Simulation summary

We ran r2SCAN+SOC on Au2SnCuIn2 (P-4m2, no. 115) and found that its volume of the unit cell is 131.3 Å³ and its number of formula units Z is 1.
We ran r2SCAN meta-GGA on cubic Rb3Sb (Fm-3m) and found that its volume of the unit cell (Z = 4) is 691.4 Å³.
When BeHgMgTe3 (Imm2, no. 44) is calculated with revPBE0, the volume of the unit cell (12 atoms) is 367.8 Å³ and the volume per atom is 30.65 Å³.
When ThCr2Si2-type SrPd2Sb2 is calculated with MACE-MPA-0 (machine-learned potential), the volume of the unit cell is 242.7 Å³ and the number of formula units Z is 2.